1. tetragonal Ir1 La1 Pd1 Sn2 [P4/nmm]: DFT-r2SCAN unscreened intraband plasma energy 4.22 eV, minimum Drude plasma frequency over polarization directions 3.81 eV, lowest plasmon frequency 12.63 eV, localised surface plasmon Q factor (−ε_1/ε_2) for 633 nm light 0.07, solar-weighted absorptance of an optically thick sample 46 %, T_lum (film thickness 10 nm) 30 %
2. IrCuSn2 [P-3m1]: DFT-r2SCAN unscreened intraband plasma energy 6.62 eV, minimum Drude plasma frequency over polarization directions 4.94 eV, lowest plasmon frequency 15.21 eV, localised surface plasmon Q factor (−ε_1/ε_2) for 633 nm light 0.31, solar-weighted absorptance of an optically thick sample 36 %, T_lum (film thickness 10 nm) 24 %